| Formula | Space group | Functional | Result |
|---|---|---|---|
| Ba3Ta6Si4O26 | P-62m | DFT (r2SCAN) | B0 112 GPa |
| tetragonal Al₂As₂InP | I-4m2, tetragonal | GW (G0W0 from PBE) | computed E_gap 1.9 eV |
| orthorhombic Ba₂Cr₃O₇Y | Pmmm, orthorhombic | r2SCAN+U | C11 288 GPa; C12 105 GPa; C13 62.7 GPa; C22 315 GPa; C23 62.4 GPa; C33 233 GPa |
| Pt(001)/ZrO₂(101) (tetragonal zirconia structure) | - | r2SCAN+rVV10 | interface distance d_int 1.66 Å |
| orthorhombic Al₈EuFe₂ | Pbam, orthorhombic | DFT (r2SCAN) | electron occupation of the 5d subshell per europium atom 2.1; Eu 5d-band center vs. EF (occupied states) -2.86 eV; electron occupation of the 4f subshell per europium atom 6.8; Eu 4f-band center vs. EF (occupied states) -0.55 eV; electron occupation of the 3d subshell per iron atom 7.1; Fe 3d-band center vs. EF (occupied states) -1.98 eV |
| CsGdCr2O8 | P-3m1 | DFT (r2SCAN) | in-plane electron effective mass m*ab 1.7 m_e; c-axis electron effective mass 4.5 m_e |
| monoclinic AuBa₃I₂ | C2/m, monoclinic | r2SCAN+rVV10 | mean net atomic charge of Ba from Bader analysis 1.24 e; mean net atomic charge of Au from Bader analysis -1.90 e; mean net atomic charge of I from Bader analysis -0.91 e |
| orthorhombic Co₃Ta | Pmmn, orthorhombic | r2SCAN+SOC | density of states within about 0.2 eV of the Fermi energy 0.728 states/eV per atom; maximum site-projected spin moment 1.465 Bohr magnetons; max. abs. orbital moment on a single atom 0.068 Bohr magnetons |